[DFT-r2SCAN] LiCrSnS4 in Imma: mean phonon frequency (Li) = 340 cm-1, mean phonon frequency (Cr) = 232 cm-1, mean phonon frequency (Sn) = 138 cm-1, mean phonon frequency (S) = 255 cm-1